Computed values

formula; symmetry; method; result
cubic GeBr₂Cl₂; F-43m, cubic; r²SCAN+rVV10; conventional cell volume (Z = 8) 1284 Å³
rhombohedral BeZn₃TeS₃; R3m, rhombohedral; HSE12; "conventional cell volume (hexagonal axes) 489.6 Å³; number of formula units Z 3"
orthorhombic Sc₃InO; Imma, orthorhombic; r2SCAN; conventional cell volume (Z = 4) 358.4 Å³
cubic KLaTi₂O₆; Fm-3m, cubic; PET-OMAD-S+D3(BJ) (machine-learned potential); "conventional cell volume 462.3 Å³; number of atoms in the cell 40"
NaCl-type CuCl; -; PBEsol; "conventional cell volume 124.7 Å³; number of atoms in the cell 8"
monoclinic SrCaAu₂Zn₂; C2/m, monoclinic; PBEsol; "conventional cell volume 271.3 Å³; number of formula units Z 2"
trigonal Zr₂CBi₂; P-3m1, trigonal; r2SCAN; "conventional cell volume (Z = 1) 116.2 Å³; volume per atom 23.23 Å³"
rocksalt KH; -; B3LYP; conventional cell volume (Z = 4) 186.0 Å³